Within PET-OMAD-S (machine-learned potential), ScAg2Mg (space group Fm-3m) is found to have a formation energy of -0.29 eV per atom.

Within r2SCAN, lithium hexafluorosilicate (space group P-31m, #162) is found to have a density of 3.20 g/cm³, an energy above competing phases of 29 meV/atom and a cohesive energy of 4.81 eV/atom. When Li2SiF6 (hexagonal, P321) is measured, the density is 2.8 g/cm³.